DFT results

Within HSE06 + spin-orbit coupling, Ag$_{3}$SbS$_{4}$ (space group Pmn2$_{1}$, No. 31) is found to have a undoped Seebeck coefficient with scattering by density of states (900 K) of -664 μV/K.
AgCuCdSnSe$_{4}$ (space group I$\bar{4}$, No. 82) was studied in r²SCAN + spin-orbit coupling (remark: The undoped crystal's own electrons and holes change the coefficient by 10 μV/K or more up to 10¹⁹ per cm³ at 300 K, up to 10²⁰ at 600 K and up to 10²⁰ at 900 K, and the second set's often at heavier doping and lower temperature too. Those values, of which some even have their sign reversed, hang on the gap, and on giving electrons and holes the same relaxation time. r2SCAN usually makes a gap too narrow. HSE06 gives these bands a gap of 0.56 eV), where its undoped Seebeck coefficient with scattering by density of states (300 K) equals -35 μV/K, its undoped Seebeck coefficient with scattering by density of states (600 K) equals -24 μV/K and its undoped Seebeck coefficient with scattering by density of states (900 K) equals -17 μV/K.
Within r²SCAN + spin-orbit coupling, Sr$_{2}$SnTe$_{3}$ (strontium tin telluride) (space group Immm, No. 71) (remark: The undoped crystal's own electrons and holes change the coefficient by 10 μV/K or more up to 10¹⁸ per cm³ at 900 K, and the second set's often at heavier doping and lower temperature too. Those values hang on the gap, and on giving electrons and holes the same relaxation time. r2SCAN usually makes a gap too narrow. HSE06 gives these bands a gap of 1.56 eV) is found to have a undoped Seebeck coefficient with scattering by density of states (900 K) of -638 μV/K.
Within r²SCAN + spin-orbit coupling, Ga$_{2}$GeS (space group I$\bar{4}$2d, No. 122) (remark: The undoped crystal's own electrons and holes change the coefficient by 10 μV/K or more up to 10¹⁸ per cm³ at 900 K, and the second set's often at heavier doping and lower temperature too. Those values hang on the gap, and on giving electrons and holes the same relaxation time. r2SCAN usually makes a gap too narrow. HSE06 gives these bands a gap of 1.54 eV) is found to have a undoped Seebeck coefficient with scattering by density of states (900 K) of -587 μV/K.
BaCu$_{2}$SnS$_{4}$ (barium copper tin sulfide) (space group P3$_{1}$21, No. 152) was studied in r²SCAN + spin-orbit coupling (remark: The undoped crystal's own electrons and holes change the coefficient by 10 μV/K or more up to 10¹⁹ per cm³ at 900 K, and the second set's often at heavier doping and lower temperature too. Those values, of which some even have their sign reversed, hang on the gap, and on giving electrons and holes the same relaxation time. r2SCAN usually makes a gap too narrow. HSE06 gives these bands a gap of 1.60 eV), where its undoped Seebeck coefficient with scattering by density of states (600 K) equals -622 μV/K and its undoped Seebeck coefficient with scattering by density of states (900 K) equals -405 μV/K.
Within r²SCAN + spin-orbit coupling, ZrSe$_{2}$S (space group P2$_{1}$/m, No. 11) (remark: The undoped crystal's own electrons and holes change the coefficient by 10 μV/K or more up to 10¹⁸ per cm³ at 600 K and up to 10¹⁹ at 900 K, and the second set's often at heavier doping and lower temperature too. Those values, of which some even have their sign reversed, hang on the gap, and on giving electrons and holes the same relaxation time. r2SCAN usually makes a gap too narrow. HSE06 gives these bands a gap of 1.25 eV) is found to have a undoped Seebeck coefficient with scattering by density of states (600 K) of -676 μV/K and a undoped Seebeck coefficient with scattering by density of states (900 K) of -476 μV/K.
InSbS$_{3}$ (space group Pnma, No. 62) was studied in r²SCAN + spin-orbit coupling, where its undoped Seebeck coefficient with scattering by density of states (900 K) equals -919 μV/K.
Within HSE06 + spin-orbit coupling, Zn$_{2}$SnTe$_{4}$ (zinc tin telluride) (space group P$\bar{4}$2m, No. 111) is found to have a undoped Seebeck coefficient with scattering by density of states (300 K) of -276 μV/K, a undoped Seebeck coefficient with scattering by density of states (600 K) of -178 μV/K and a undoped Seebeck coefficient with scattering by density of states (900 K) of -150 μV/K.
Sb$_{2}$Se$_{3}$ (space group R$\bar{3}$c, No. 167) was studied in r²SCAN + spin-orbit coupling (remark: The undoped crystal's own electrons and holes change the coefficient by 10 μV/K or more up to 10¹⁸ per cm³ at 300 K, up to 10¹⁹ at 600 K and up to 10²⁰ at 900 K, and the second set's often at heavier doping and lower temperature too. Those values, of which some even have their sign reversed, hang on the gap, and on giving electrons and holes the same relaxation time. r2SCAN usually makes a gap too narrow. HSE06 gives these bands a gap of 0.30 eV), where its undoped Seebeck coefficient with scattering by density of states (300 K) equals 159 μV/K, its undoped Seebeck coefficient with scattering by density of states (600 K) equals 118 μV/K and its undoped Seebeck coefficient with scattering by density of states (900 K) equals 96 μV/K.
MgCd3O4 (space group Cmmm) was studied in r²SCAN + spin-orbit coupling (remark: The undoped crystal's own electrons and holes change the coefficient by 10 μV/K or more up to 10¹⁸ per cm³ at 600 K and up to 10¹⁹ at 900 K, and the second set's often at heavier doping and lower temperature too. Those values, of which some even have their sign reversed, hang on the gap, and on giving electrons and holes the same relaxation time. r2SCAN usually makes a gap too narrow. HSE06 gives these bands a gap of 1.33 eV), where its undoped Seebeck coefficient with scattering by density of states (300 K) equals -833 μV/K, its undoped Seebeck coefficient with scattering by density of states (600 K) equals -399 μV/K and its undoped Seebeck coefficient with scattering by density of states (900 K) equals -258 μV/K.
Within HSE06 + spin-orbit coupling, Cu$_{2}$HgSiSeS$_{3}$ (space group Cm, No. 8) is found to have a undoped Seebeck coefficient with scattering by density of states (900 K) of -760 μV/K.
ordered CdTe$_{0.75}$Se$_{0.25}$ (space group Pmm2, No. 25) was studied in HSE06 + spin-orbit coupling, where its undoped Seebeck coefficient with scattering by density of states (600 K) equals -973 μV/K and its undoped Seebeck coefficient with scattering by density of states (900 K) equals -650 μV/K.